When VSn2 on 4H-SiC(000-1) is calculated with r2SCAN with HSE06 band edges (remark: this method failed its lab check), the Schottky barrier height for electrons is 1.56 eV and the Schottky barrier height for holes is 1.58 eV. When the YGa<sub>2</sub>–CdZnTe<sub>2</sub>(110) interface is calculated with r2SCAN with HSE06 band edges (remark: this method failed its lab check), the Schottky barrier height for electrons is 0.29 eV and the Schottky barrier height for holes is 1.18 eV. When Im-3m W(100) on P2/c InNbO4(010) is calculated with r2SCAN+rVV10 with HSE06 band edges (remark: this method failed a lab check: a barrier's change between two metals on one substrate), the Schottky barrier height for electrons is 0.58 eV and the Schottky barrier height for holes is 4.29 eV. When Pm-3m ScAl3(110) on Fm-3m HgF2(110) is calculated with r2SCAN+rVV10 with HSE06 band edges (remark: this method failed a lab check: a barrier's change between two metals on one substrate), the Schottky barrier height for electrons is -0.468 eV and the Schottky barrier height for holes is 2.95 eV. When amorphous Ta0.8Y0.2O2.3 on GaN is calculated with r2SCAN with hybrid band edges (remark: a learned potential made the glass; this method failed a lab check: barrier for electrons), the conduction-edge offset (Ta<sub>0.8</sub>Y<sub>0.2</sub>O<sub>2.3</sub> minus GaN) is 1.321 eV. When cubic HfO<sub>2</sub>(111) covered by cubic ScPt<sub>3</sub>(111) is calculated with r2SCAN+rVV10 with HSE06 band edges (remark: this method failed a lab check: a barrier's change between two metals on one substrate), the Schottky barrier height for electrons is 1.83 eV and the Schottky barrier height for holes is 3.61 eV. When the PdSi–ZnO(0001) interface is calculated with r2SCAN with HSE06 band edges (remark: this method failed its lab check), the Schottky barrier height for electrons is -0.02 eV and the Schottky barrier height for holes is 2.52 eV. We ran r2SCAN+rVV10 with HSE06 band edges on orthorhombic Sr<sub>2</sub>Ge(100) covered by CaCu5-type ThIr<sub>5</sub>(0001) (remark: this method failed a lab check: a barrier's change between two metals on one substrate) and found that its Schottky barrier height for electrons is 0.48 eV and its Schottky barrier height for holes is 0.31 eV.